r²SCAN+rVV10 gives the tetragonal InGaP2 (001) [zincblende (100)]/cubic CuBr (100) interface, coincidence cell 2 (remark: not checked against measurements) a band offset VBM(InGaP2) − VBM(CuBr) of -0.98 eV and a band offset CBM(InGaP2) − CBM(CuBr) of -0.47 eV.

r²SCAN with spin–orbit coupling gives positive charge carriers (holes) in zirconium germanate in I41/amd, No. 141 a Seebeck coefficient α for a doping density of 1e+18/cm³ at 600 K of 806 μV K⁻¹, a Seebeck coefficient α for a doping density of 1e+19/cm³ at 600 K of 608 μV K⁻¹, a Seebeck coefficient α for a doping density of 1e+20/cm³ at 600 K of 411 μV K⁻¹ and a Seebeck coefficient α for a doping density of 1e+21/cm³ at 600 K of 222 μV K⁻¹.

r²SCAN+rVV10 with dielectric-dependent hybrid r²SCAN band edges predicts that the tetragonal ZnGeP2 (101)/tetragonal CuInS2 (101) interface, coincidence cell 2 (remark: this method missed its lab check) has a band offset VBM(ZnGeP2) − VBM(CuInS2) of 0.27 eV and a band offset CBM(ZnGeP2) − CBM(CuInS2) of 0.99 eV.

DFT (r2SCAN) predicts that ternary skutterudite Rh2Ge3S3 in R-3 has a compression modulus of 122 GPa.